Computed values

* MgNi4O8 [No. 166], (0001) face: r²SCAN+U (remark: with the H2O split) energy change upon H2O adsorption on a metal or metalloid ion -1.89 eV, adsorption energy difference (H2O minus NH3) at a metal or metalloid cation site -0.12 eV